With r2SCAN meta-GGA, we obtain for sodium ditungstate (Na2W2O7) (space group P2_1/c) a unit-cell volume (22 atoms) of 297.9 Å³.

Calculations on Al6CoRhW4 (space group P-3m1) with PET-OMat-S (machine-learned potential) yield a unit-cell volume (12 atoms) of 170.7 Å³.

With PET-OMat-S (machine-learned potential), we obtain for Ba4N3PPd8Sb4 (space group I4mm) a unit-cell volume (40 atoms) of 881.9 Å³.

Calculations on Ce2CsS4 (space group Pnma) with r2SCAN+rVV10 yield a unit-cell volume of 808.1 Å³, a number of atoms in the cell of 28 and a volume per atom of 28.86 Å³.

Calculations on GeLi2Se4Sn (space group Cm) with SevenNet-0 (machine-learned potential) (remark: doubtful: it relaxed to a cell whose proportions differ from the given one's by over 8%) yield a unit-cell volume of 406.6 Å³ and a number of formula units Z of 2.

Calculations on Fe3GaSn2 (space group P6/mmm) with r2SCAN meta-GGA yield a unit-cell volume of 102.9 Å³, a number of atoms in the cell of 6 and a volume per atom of 17.15 Å³.

With r2SCAN+rVV10, we obtain for Cs2Mg3Te4 (space group Ibam) a unit-cell volume of 1345 Å³ and a number of atoms in the cell of 36.

With BEEF-vdW, we obtain for CdZn2S2Se (space group R3m) a unit-cell volume (hexagonal axes, 18 atoms) of 424.1 Å³ and a volume per atom of 23.56 Å³.